DFT results

Calculations on Ba on Hf's site next to Si on Hf's site in monoclinic HfO2 in P21/c with HSE06 (remark: the host may rearrange around Ba_Hf–Si_Hf(+1); a lower state of Ba_Hf–Si_Hf(+1) may be missing; shallow levels aren't counted) yield a highest stable charge of 1 e.
With HSE06, we obtain for a defect pair of a N dopant on an O site and a N dopant on an O site in wurtzite OZn in P6$_{3}$mc, #186 (remark: the host may rearrange around N_O–N_O(+3); shallow levels aren't counted) a highest stable charge of 3 e.
With HSE06, we obtain for a Ti dopant on an Al site in wurtzite AlN (remark: shallow levels aren't counted) a highest stable charge of 1 e and a lowest stable charge of -1 e.
Calculations on Ga on Al's site next to interstitial H in θ-Al2O3 in C2/m with HSE06 (remark: shallow levels aren't counted) yield a highest stable charge of 1 e and a lowest stable charge of -1 e.